## RbBiF6 in No. 148
PBE results
conventional cell volume (hexagonal axes): 460.8 Å³
number of atoms in the cell: 24
volume per atom: 19.20 Å³

## CdAl2O4 in Imma
SevenNet-l3i5 (machine-learned potential) results
unit-cell volume (Z = 4): 306.7 Å³

## TaRuFe2 in No. 123
PBEsol results
volume of the conventional unit cell (4 atoms): 51.43 Å³

## MnFe6Co5 in Cmmm
r2SCAN results
unit-cell volume: 277.2 Å³
number of atoms in the cell: 24

## Ti3Ni7 in C2/m
r2SCAN results
unit cell volume: 235.8 Å³
number of formula units Z: 2

## AgO in P42/mmc
BLYP results
volume of the unit cell: 64.18 Å³
number of formula units Z: 2

## Zr2Zn2GaGe in No. 187
r2SCAN results
unit cell volume: 102.2 Å³
number of atoms in the cell: 6

## Pt2Te3 in No. 164
optB86b-vdW results
unit cell volume: 284.1 Å³
number of formula units Z: 2

## KCa4AsO3 in No. 187
PBE results
unit cell volume: 220.6 Å³
number of atoms in the cell: 9
volume per atom: 24.52 Å³

## Cu3Zn2Al in No. 164
r2SCAN results
unit cell volume (6 atoms): 75.42 Å³
volume per atom: 12.57 Å³

## Th3Si2 in No. 127
PBE results
cell volume V: 256.4 Å³
number of formula units Z: 2

## Zn2Sc3AlO8 in No. 166
PET-MAD-S 1.6 (machine-learned potential) results
volume of the unit cell (hexagonal axes): 472.1 Å³
number of atoms in the cell: 42

## wurtzite ZnS
r²SCANh results
cell volume: 78.44 Å³
number of formula units Z: 2

## Mg3ZrCu4 in No. 229
r2SCAN results
unit cell volume (Z = 2): 254.7 Å³

## Cu3S4 in No. 227
LDA results
unit cell volume (56 atoms): 883.6 Å³

## Tl2ZrF6 in No. 164
PBEsol results
cell volume V (Z = 1): 155.3 Å³

## LaLuAl2O6 in P-3m1
PBE results
unit cell volume (10 atoms): 126.8 Å³
volume per atom: 12.68 Å³

## Ga2AlNSb2 in No. 119
PBE results
volume of the unit cell: 275.2 Å³
number of formula units Z: 2

## LaCoBe2 in No. 166
PBEsol results
cell volume (hexagonal axes, Z = 3): 184.6 Å³

## Ag2CdGeSe2Te2 in No. 42
r2SCAN results
unit cell volume (Z = 4): 936.6 Å³

## Fr2CuAgTiTe4 in No. 21
PET-MAD-S 1.6+D3(BJ) (machine-learned potential) results
volume of the conventional unit cell: 624.5 Å³
number of formula units Z: 2

## PtAg2Cu3 in No. 10
HISS results
unit-cell volume (Z = 1): 86.13 Å³

## Li15AgS8 in No. 216
r²SCAN+rVV10 results
unit cell volume: 1490 Å³
number of atoms in the cell: 96

## LaGa3O3 in No. 7
r2SCAN results
unit cell volume (70 atoms): 989.8 Å³